Calculated properties

When AgCoLa2 in P2/m is calculated with GGA-PBEsol, the formation energy is -0.1 eV/atom.
When Rb3K2LiSb2 in R-3m is calculated with HSE06 hybrid DFT, the formation energy is -0.5 eV/atom.
When HNbO5Ti in Pnma is calculated with r2SCAN+rVV10, the formation energy is -2.7 eV/atom.
We ran r2SCAN meta-GGA on KYMo2O8 in Pbcn and found that its formation energy is -2.6 eV/atom.
We ran r2SCAN meta-GGA on V2FeRuSb2 in Pm and found that its formation energy is -0.2 eV/atom.
When N8Sc3Ti5 in R-3m is calculated with r2SCAN meta-GGA, the formation energy is -2.0 eV/atom.
We ran r2SCAN+rVV10 on C21H15ClO in Cc and found that its formation energy is 0.0 eV/atom.
When BiGaNi5 in P4/mmm is calculated with r2SCAN meta-GGA, the formation energy is -0.1 eV/atom.
We ran r2SCAN meta-GGA on BeSiP2 in P-4m2 and found that its formation energy is -0.4 eV/atom.
When AlCu4Lu5 in P4/mmm is calculated with r2SCAN+SOC, the formation energy is -0.3 eV/atom.
When Ba16Cu8O48SrTe7 in P4/mmm is calculated with r2SCAN+U, the formation energy is -2.0 eV/atom.
When In8La in I4/mmm is calculated with r2SCAN meta-GGA, the formation energy is -0.2 eV/atom.
When AuP4Sn5 in I4/mmm is calculated with r2SCAN meta-GGA, the formation energy is 0.0 eV/atom.
When Ca8Y in I4/mmm is calculated with r2SCAN meta-GGA, the formation energy is 0.1 eV/atom.
When CsPb2RbSTe2 in Cm is calculated with vdW-DF3-opt2, the formation energy is -0.7 eV/atom.
When AuBaZn3 in I4mm is calculated with r2SCAN meta-GGA, the formation energy is -0.4 eV/atom.